- As39Se21S40 glass: r2SCAN+rVV10 (remark: a learned potential made the glass; this method failed its lab check; its conductivities tend to be low) thermal conductivity (Allen-Feldman, 600 K) 0.166 W/(m·K)
- (HfO2)0.48(BaO)0.4(TiO2)0.12 glass: r2SCAN+rVV10 (remark: a learned potential made the glass; this method failed its lab check; its conductivities tend to be low) thermal conductivity (Allen-Feldman, 600 K) 0.647 W/(m·K)
- (ZrO2)0.75(La2O3)0.25 glass: r2SCAN+rVV10 (remark: a learned potential made the glass; this method failed its lab check; its conductivities tend to be low) thermal conductivity (Allen-Feldman, 100 K) 0.438 W/(m·K), thermal conductivity (Allen-Feldman, 150 K) 0.601 W/(m·K), thermal conductivity (Allen-Feldman, 200 K) 0.713 W/(m·K), thermal conductivity (Allen-Feldman, 250 K) 0.788 W/(m·K), thermal conductivity (Allen-Feldman, 400 K) 0.902 W/(m·K), thermal conductivity (Allen-Feldman, 500 K) 0.935 W/(m·K)
- amorphous Al62Si38 oxide: r2SCAN+rVV10 (remark: a learned potential made the glass; this method failed its lab check; its conductivities tend to be low) thermal conductivity (Allen-Feldman, 600 K) 1.36 W/(m·K)
- amorphous In16As7Se77: r2SCAN+rVV10 (remark: a learned potential made the glass; this method failed its lab check; its conductivities tend to be low) thermal conductivity (Allen-Feldman, 100 K) 0.139 W/(m·K), thermal conductivity (Allen-Feldman, 150 K) 0.147 W/(m·K), thermal conductivity (Allen-Feldman, 200 K) 0.150 W/(m·K), thermal conductivity (Allen-Feldman, 250 K) 0.152 W/(m·K), thermal conductivity (Allen-Feldman, 400 K) 0.153 W/(m·K), thermal conductivity (Allen-Feldman, 500 K) 0.154 W/(m·K)
- Si22C64N14 glass (at.%, 2.626 g/cm3): r2SCAN+rVV10 (remark: a learned potential made the glass; this method failed its lab check; its conductivities tend to be low) thermal conductivity (Allen-Feldman, 600 K) 1.80 W/(m·K)
- SiO0.819N0.787 glass: r2SCAN+rVV10 (remark: a learned potential made the glass; this method failed its lab check; its conductivities tend to be low) thermal conductivity (Allen-Feldman, 600 K) 1.44 W/(m·K)
- Si0.64Al0.27Ca0.09O1.226N0.366 glass: r2SCAN+rVV10 (remark: a learned potential made the glass; this method failed its lab check; its conductivities tend to be low) thermal conductivity (Allen-Feldman, 600 K) 1.27 W/(m·K)
- N38H30B17Si15 glass (2.367 g/cm3): r2SCAN+rVV10 (remark: a learned potential made the glass; this method failed its lab check; its conductivities tend to be low) thermal conductivity (Allen-Feldman, 100 K) 0.387 W/(m·K), thermal conductivity (Allen-Feldman, 150 K) 0.603 W/(m·K), thermal conductivity (Allen-Feldman, 200 K) 0.774 W/(m·K), thermal conductivity (Allen-Feldman, 250 K) 0.908 W/(m·K), thermal conductivity (Allen-Feldman, 400 K) 1.17 W/(m·K), thermal conductivity (Allen-Feldman, 500 K) 1.26 W/(m·K)
- Si0.68Al0.18Ca0.14O1.18N0.393 glass: r2SCAN+rVV10 (remark: a learned potential made the glass; this method failed its lab check; its conductivities tend to be low) thermal conductivity (Allen-Feldman, 600 K) 1.27 W/(m·K)
- Hf0.88Al0.12O0.95N0.66 glass: r2SCAN+rVV10 (remark: a learned potential made the glass; this method failed its lab check; its conductivities tend to be low) thermal conductivity (Allen-Feldman, 100 K) 0.396 W/(m·K), thermal conductivity (Allen-Feldman, 150 K) 0.540 W/(m·K), thermal conductivity (Allen-Feldman, 200 K) 0.654 W/(m·K), thermal conductivity (Allen-Feldman, 250 K) 0.740 W/(m·K), thermal conductivity (Allen-Feldman, 400 K) 0.883 W/(m·K), thermal conductivity (Allen-Feldman, 500 K) 0.929 W/(m·K)
- amorphous Ge31Se69: r2SCAN+rVV10 (remark: a learned potential made the glass; this method failed its lab check; its conductivities tend to be low) thermal conductivity (Allen-Feldman, 600 K) 0.156 W/(m·K)